We ran r²SCAN+rVV10 on IrAg<sub>3</sub>Br<sub>8</sub> (R-3m) and found that its unit-cell volume (hexagonal axes, 36 atoms) is 962.3 Å³.

When SiC<sub>2</sub>N<sub>4</sub> (Pn-3m) is calculated with LDA, the volume of the unit cell is 291.9 Å³ and the number of formula units Z is 2.

When Pd2Au2AgCu2 (C2/m) is calculated with EAM (force field), the volume of the conventional unit cell is 208.9 Å³, the number of atoms in the cell is 14 and the volume per atom is 14.92 Å³.

We ran SevenNet-l3i5 (machine-learned potential) on Ni<sub>4</sub>Pt<sub>2</sub>PdCo (Pmmm) and found that its volume of the unit cell is 101.6 Å³ and its number of formula units Z is 1.

We ran PBE+U on VCrNi<sub>2</sub>O<sub>6</sub> (P2<sub>1</sub>/m) and found that its conventional cell volume (20 atoms) is 196.2 Å³.

We ran r2SCAN on Cu<sub>5</sub>Ba<sub>10</sub>O<sub>17</sub> (Immm) and found that its volume of the unit cell (Z = 2) is 1031 Å³.

We ran GAM on GaOsSr<sub>2</sub> (R3m) and found that its conventional cell volume (hexagonal axes) is 396.2 Å³, its number of formula units Z is 3 and its volume per atom is 33.02 Å³.

When AlLaO<sub>3</sub> (Imma) is calculated with r²SCAN+D4, the cell volume is 215.8 Å³ and the number of formula units Z is 4.

We ran HSE06 on SnCdPb<sub>2</sub>Te<sub>4</sub> (R3m) and found that its volume of the conventional unit cell (hexagonal axes, Z = 3) is 772.0 Å³ and its volume per atom is 32.17 Å³.

When BiCuNF (P3m1) is calculated with PBEsol, the cell volume V (4 atoms) is 66.64 Å³.

When AlNi<sub>2</sub>Mg (Fm-3m) is calculated with HSE06, the conventional cell volume is 201.5 Å³, the number of formula units Z is 4 and the volume per atom is 12.60 Å³.

When In3GaTeSe2S (Cm) is calculated with SevenNet-0+D3(BJ) (machine-learned potential), the unit-cell volume is 457.2 Å³ and the number of formula units Z is 2.